1. quadruple perovskite Cu3Fe4HoO12: r2SCAN+U shifted to the HSE06 gap direct absorption at 589 nm 3.7 per μm, efficiency of an ideal solar cell 0.5 μm thick by direct absorption 21.6 %
2. vacancy-ordered double perovskite rubidium hexabromotitanate(IV): r2SCAN+rVV10 shifted to the HSE06 gap direct absorption at 589 nm 0.00 per μm, efficiency of an ideal solar cell 0.5 μm thick by direct absorption 7.9 %